Computed values

NiAu5Ga4 (space group C2/m) by DFT (r2SCAN) => average QTAIM charge of Ni -0.38 e, average QTAIM charge of Au -0.42 e, average QTAIM charge of Ga 0.62 e
Sc6Ni5Ge (space group Cmmm) by DFT (r2SCAN) => average QTAIM charge of Sc 1.49 e, average QTAIM charge of Ni -1.46 e, average QTAIM charge of Ge -1.63 e
Pb4O2SCl2 (space group C2/m, #12) by r²SCAN+rVV10 => average QTAIM charge of Pb 1.25 e, average QTAIM charge of O -1.23 e, average QTAIM charge of S -1.07 e, average QTAIM charge of Cl -0.74 e
KBiHg2F8 (space group Pmmm, #47) by DFT (r2SCAN) => average QTAIM charge of K 0.89 e, average QTAIM charge of Bi 2.27 e, average QTAIM charge of Hg 1.37 e, average QTAIM charge of F -0.74 e
BaYCuTeSe2 (space group Cmcm, #63) by r²SCAN+rVV10 => average QTAIM charge of Ba 1.44 e, average QTAIM charge of Y 1.92 e, average QTAIM charge of Cu 0.21 e, average QTAIM charge of Te -1.08 e, average QTAIM charge of Se -1.24 e
La4Sn5Ge2 (space group P2/m, #10) by DFT (r2SCAN) => average QTAIM charge of La 1.41 e, average QTAIM charge of Sn -0.73 e, average QTAIM charge of Ge -1.00 e
Nb6FeNi (space group Pm-3, #200) by DFT (r2SCAN) => average QTAIM charge of Nb 0.36 e, average QTAIM charge of Fe -0.94 e, average QTAIM charge of Ni -1.21 e
SrMgZn2Ga (space group Imm2) by DFT (r2SCAN) => average QTAIM charge of Sr 1.35 e, average QTAIM charge of Mg 1.40 e, average QTAIM charge of Zn -0.76 e, average QTAIM charge of Ga -1.24 e
C8H9BO5 (space group P-1, #2) by r²SCAN+rVV10 => average QTAIM charge of C 0.24 e, average QTAIM charge of H 0.26 e, average QTAIM charge of B 2.30 e, average QTAIM charge of O -1.31 e
MgFe2SbO6 (space group P1, #1) by r²SCAN+U => average QTAIM charge of Mg 1.77 e, average QTAIM charge of Fe 1.69 e, average QTAIM charge of Sb 3.03 e, average QTAIM charge of O -1.36 e
K2NdP5O15 (space group Cc) by DFT (r2SCAN) => average QTAIM charge of K 0.90 e, average QTAIM charge of Nd 2.43 e, average QTAIM charge of P 3.87 e, average QTAIM charge of O -1.57 e
Zr2TaZn (space group Pmmm, #47) by DFT (r2SCAN) => average QTAIM charge of Zr 0.96 e, average QTAIM charge of Ta -0.88 e, average QTAIM charge of Zn -1.04 e
Mg2Ir3PdSn4 (space group P-4m2, #115) by DFT (r2SCAN) => average QTAIM charge of Mg 1.59 e, average QTAIM charge of Ir -1.56 e, average QTAIM charge of Pd -0.49 e, average QTAIM charge of Sn 0.50 e
ThMo2Si2C (space group P4/mmm, #123) by DFT (r2SCAN) => average QTAIM charge of Th 1.86 e, average QTAIM charge of Mo 0.58 e, average QTAIM charge of Si -0.74 e, average QTAIM charge of C -1.55 e
Mg8Ir2In (space group Cm) by DFT (r2SCAN) => average QTAIM charge of Mg 1.46 e, average QTAIM charge of Ir -4.41 e, average QTAIM charge of In -2.90 e
RbLaMnS3 (space group Cmcm, #63) by r²SCAN+rVV10 => average QTAIM charge of Rb 0.83 e, average QTAIM charge of La 1.90 e, average QTAIM charge of Mn 1.12 e, average QTAIM charge of S -1.28 e
Ba2CaLaSe4 (space group P2/m) by r²SCAN+rVV10 => average QTAIM charge of Ba 1.33 e, average QTAIM charge of Ca 1.49 e, average QTAIM charge of La 1.73 e, average QTAIM charge of Se -1.47 e
BaMg30CoO32 (space group P4/mmm, #123) by r²SCAN+U => average QTAIM charge of Ba 1.36 e, average QTAIM charge of Mg 1.74 e, average QTAIM charge of Co 1.31 e, average QTAIM charge of O -1.72 e
Zr5SnSi2 (space group I4/mcm, #140) by DFT (r2SCAN) => average QTAIM charge of Zr 1.11 e, average QTAIM charge of Sn -1.93 e, average QTAIM charge of Si -1.80 e
Ruddlesden-Popper distrontium stannate (space group I4/mmm, #139) by DFT (r2SCAN) => average QTAIM charge of Sr 1.60 e, average QTAIM charge of Sn 2.57 e, average QTAIM charge of O -1.44 e
BaRhPtSn2 (space group P4/nmm, #129) by DFT (r2SCAN) => average QTAIM charge of Ba 1.30 e, average QTAIM charge of Rh -0.75 e, average QTAIM charge of Pt -1.36 e, average QTAIM charge of Sn 0.41 e
Sr6Mg23 (space group Fm-3m, #225) by DFT (r2SCAN) => average QTAIM charge of Sr 1.19 e, average QTAIM charge of Mg -0.25 e
ZrNi2Zn (space group Fm-3m, #225) by DFT (r2SCAN) => average QTAIM charge of Zr 1.55 e, average QTAIM charge of Ni -0.75 e, average QTAIM charge of Zn -0.05 e
CaMg3Sn2 (space group C2/m, #12) by DFT (r2SCAN) => average QTAIM charge of Ca 1.42 e, average QTAIM charge of Mg 1.29 e, average QTAIM charge of Sn -2.65 e
Al(SO4)(OH)·3H2O (space group P-1, #2) by r²SCAN+rVV10 => average QTAIM charge of Al 2.62 e, average QTAIM charge of H 0.66 e, average QTAIM charge of S 4.10 e, average QTAIM charge of O -1.42 e
caesium hexafluorobromate (space group R-3, #148) by DFT (r2SCAN) => average QTAIM charge of Cs 0.96 e, average QTAIM charge of Br 2.42 e, average QTAIM charge of F -0.56 e
celestine (strontium sulphate) by DFT (r2SCAN) => average QTAIM charge of Sr 1.74 e, average QTAIM charge of S 4.08 e, average QTAIM charge of O -1.45 e
ZrCu6Zn6 (space group Immm, #71) by DFT (r2SCAN) => average QTAIM charge of Zr 1.58 e, average QTAIM charge of Cu -0.28 e, average QTAIM charge of Zn 0.01 e
LaMo2O7F (space group P2/c) by DFT (r2SCAN) => average QTAIM charge of La 2.35 e, average QTAIM charge of Mo 2.79 e, average QTAIM charge of O -1.02 e, average QTAIM charge of F -0.78 e
BaAg2Au (space group R3m, #160) by DFT (r2SCAN) => average QTAIM charge of Ba 1.33 e, average QTAIM charge of Ag -0.26 e, average QTAIM charge of Au -0.81 e
Na2In2ZrS6 (space group C2/m, #12) by DFT (r2SCAN) => average QTAIM charge of Na 0.87 e, average QTAIM charge of In 1.46 e, average QTAIM charge of Zr 2.27 e, average QTAIM charge of S -1.16 e
YSc4Si4 (space group P2_12_12_1, #19) by DFT (r2SCAN) => average QTAIM charge of Y 1.58 e, average QTAIM charge of Sc 1.47 e, average QTAIM charge of Si -1.86 e